Simulation summary

Formula  Space group  Functional  Result
Y2CuO4  I4/mmm  DFT-PBEsol  unit cell volume (Z = 2) 169.1 Å³
SrSF  Cmce  DFT-r2SCAN  unit cell volume (24 atoms) 482.4 Å³
W2Se3S  Cm  MACE-MPA-0+D3(BJ) (machine-learned potential)  unit cell volume 476.2 Å³; number of formula units Z 4; volume per atom 19.84 Å³
Pb2SnNbO6  P4/mmm  DFT-PBEsol  unit cell volume (10 atoms) 135.4 Å³
Ru2VSi  Fm-3m  DFT-r2SCAN  unit cell volume 205.0 Å³; number of atoms in the cell 16
KNaLi4Ag2I8  Cm  DFT (LDA)  unit cell volume 1091 Å³; number of formula units Z 2; volume per atom 34.09 Å³
Sc4CoPt2Pd  R-3m  MACE-MPA-0 (machine-learned potential)  unit cell volume (hexagonal axes, Z = 3) 413.6 Å³
Mg2STe  R3m  BEEF-vdW  unit cell volume (hexagonal axes) 686.1 Å³; number of formula units Z 6